Calculated properties

Task: estimate the r²SCAN result for MnRh₂Zr₃ (#123).
Answer: E_hull 59 meV per atom, cohesive energy 5.76 eV atom⁻¹, electronic density of states at the Fermi level N(E_F) 0.72 per eV per atom, γ_band 10.14 mJ/(mol K²) and density ρ 8.22 g/cm³

Task: estimate the r²SCAN result for GaLaN (#166).
Answer: E_hull 0.0 meV per atom, cohesive energy 5.03 eV atom⁻¹, electronic density of states at the Fermi level N(E_F) 0.03 per eV per atom, γ_band 0.24 mJ/(mol K²) and density ρ 6.39 g/cm³

Q: What does PBEsol+DMFT give for AsCu₃S₄ (#7)?
A: The Sommerfeld parameter γ is 14.712 mJ/(mol K²).

Q: What does r²SCAN give for Y2CuGe6 (Amm2)?
A: The E_hull is 67 meV per atom, the cohesive energy is 4.37 eV atom⁻¹, the electronic density of states at the Fermi level N(E_F) is 0.22 per eV per atom, the γ_band is 4.59 mJ/(mol K²) and the density ρ is 6.42 g/cm³.

Task: estimate the r²SCAN+U, harmonic, at constant volume result for Cd₃MnO₄ (#65).
Answer: phonon heat capacity at 298 K in the harmonic approximation (r2SCAN+U) 176.8 J/(mol K)

Q: What does r²SCAN+rVV10, quasi-harmonic to first order, at constant pressure, with the electrons' part, if any give for aluminium nitride (AlN) (#216)?
A: The C_P (r²SCAN, T = 300 K) is 30.0 J/(mol K).
In experiments on AlN (wurtzite, P63mc), the heat capacity is 30.1 J/(mol K) (298 K).

Task: estimate the r²SCAN result for the Cu₅Zn₈ phase.
Answer: volume change on formation from the elements -3.48 %, energy of formation ΔE_f -156 kJ/mol and decomposition energy (compound minus competing phases) -52 kJ/mol

Q: What does r²SCAN give for ordered Ba₁.₅Sr₀.₅Zn (#123)?
A: The E_hull is 27 meV per atom, the cohesive energy is 1.93 eV atom⁻¹, the electronic density of states at the Fermi level N(E_F) is 0.78 per eV per atom, the γ_band is 5.49 mJ/(mol K²) and the density ρ is 4.08 g/cm³.

Q: What does PBEsol+DMFT give for HfGa2-type Al₂Ti?
A: The Sommerfeld parameter γ is 2.520 mJ/(mol K²).

Task: estimate the PBEsol+DMFT result for Hf2NbFe4Ge4 (Immm).
Answer: Sommerfeld parameter γ 53.49 mJ/(mol K²)

Q: What does r²SCAN give for Au₂LaRh (#15)?
A: The E_hull is 24 meV per atom, the cohesive energy is 4.73 eV atom⁻¹, the electronic density of states at the Fermi level N(E_F) is 0.36 per eV per atom, the γ_band is 3.40 mJ/(mol K²), the density ρ is 12.48 g/cm³ and the E_form (SOC) is -0.685 eV atom⁻¹.

Q: What does PBEsol+DMFT give for AsTiZr (#139)?
A: The Sommerfeld parameter γ is 4.368 mJ/(mol K²).

Q: What does PBEsol+DMFT give for NiO₄Zn₂ (#74) (biaxially strained by -1.5% in the (010) plane)?
A: The Sommerfeld parameter γ is 14.791 mJ/(mol K²).

Q: What does r²SCAN give for Ge₂IrPd (#31)?
A: The E_hull is 0.0 meV per atom, the cohesive energy is 5.16 eV atom⁻¹, the electronic density of states at the Fermi level N(E_F) is 0.15 per eV per atom, the γ_band is 1.44 mJ/(mol K²), the density ρ is 11.68 g/cm³ and the E_form (SOC) is -0.399 eV atom⁻¹.

Task: estimate the PBEsol+DMFT result for AlNi₂ (#139) (using the Pt₂Al cell parameters).
Answer: Sommerfeld parameter γ 8.358 mJ/(mol K²)

Task: estimate the r²SCAN result for Ruddlesden-Popper Cu₂F₇K₃.
Answer: E_hull 20 meV per atom, cohesive energy 3.84 eV atom⁻¹, electronic density of states at the Fermi level N(E_F) 0.16 per eV per atom, γ_band 4.4 mJ/(mol K²) and density ρ 3.68 g/cm³